| compound | symmetry | theory | mean atomic volume [Å3/atom] |
|---|---|---|---|
| VWMo4 | Cmmm | r²SCAN | 15 |
| Ca4PSe2Cl | I4/mmm | BLYP | 27 |